Computed values

At the r2SCAN level, Pr2SiO4(CO3) [P-1] (remark: 4f levels left out) shows an energy above the ground-state hull of 0.0 meV atom⁻¹ and a density of 5.23 g/cm^3.
At the r2SCAN+rVV10 level, K2CuAuCl6 [I4/mmm] shows an energy above the ground-state hull of 20 meV atom⁻¹, a cohesive energy of 3.08 eV per atom, a density of 3.67 g/cm^3 and a formation enthalpy with spin-orbit coupling of -1.314 eV per atom.